| formula | symmetry | functional | V_avg (vs. Li, lower cutoff 0.05 V) [V] | lithium storage capacity with a lower cutoff voltage of 0.05 V [mAh/g] | volume expansion on discharge to 0.05 V vs. Li metal [%] |
|---|---|---|---|---|---|
| ZrNbSe4 | P2/m | r²SCAN+rVV10 | 1.16 | 429 | 79 |